Task: estimate the GGA-PBE result for cubic Mn₃Sb [Pm-3m].
Answer: net magnetic moment 6.04 μB per formula unit

Q: What does r2SCAN meta-GGA give for In2S3 [R-3]?
A: The magnetic moment per formula unit is 0.00 μB.

Task: estimate the LAK result for monoclinic VSn₂O₆ [C2/m].
Answer: total spin moment 1.00 μB/formula unit

Q: What does GGA-PBE give for trigonal CaGaSnH [P3m1]?
A: The magnetic moment is 0.00 μB/formula unit.

Task: estimate the r2SCAN+D3(BJ) result for monoclinic MgV₂F₆ [C2/m] (remark: not the ground state).
Answer: net magnetic moment 6.00 μB per formula unit

Task: estimate the r2SCAN meta-GGA result for rhombohedral PrAlO₃ [R-3c] (remark: 4f moments left out).
Answer: magnetic moment 0.00 μB per formula unit

Q: What does GGA-PBEsol give for orthorhombic Fe₃Co₂Pt₆Ni [Amm2] (remark: another spin order may be lower)?
A: The total spin moment is 15.29 μB per formula unit.

Q: What does HSEsol give for tetragonal Tl₂MgSiTe₄ [I-42m]?
A: The magnetic moment per formula unit is 0.00 μB.